CoFe7 (Im-3m) by DFT (PBEsol) → electron phonon coupling lambda (carriers by spin, minority) 0.25, transport electron phonon coupling (carriers by spin, minority) 0.25
In2Ir2Sr (I4/mmm) by PBEsol + spin-orbit coupling → electron phonon coupling lambda 0.30, three lowest branches share of lambda 54 %, superconducting temperature 0.00 K, superconducting temperature anisotropic 0.00 K, Sommerfeld coefficient with phonon enhancement 6.4 mJ/(K² mol of formula units), states of both spins at Fermi level 0.42 per eV per atom
GeP3 (germanium triphosphide) (R-3m) by DFT (r2SCAN) → electron phonon coupling lambda 0.39, three lowest branches share of lambda 31 %, superconducting temperature 0.23 K, superconducting temperature anisotropic 0.30 K, superconducting temperature by McMillan's formula 0.28 K, superconducting temperature by Allen and Dynes formula 0.29 K
PtGe2 (platinum digermanide) (Pnnm) by DFT (r2SCAN) → electron phonon coupling lambda 0.45, three lowest branches share of lambda 41 %, superconducting temperature 0.52 K, superconducting temperature anisotropic 0.58 K, superconducting temperature by McMillan's formula 0.63 K, superconducting temperature by Allen and Dynes formula 0.64 K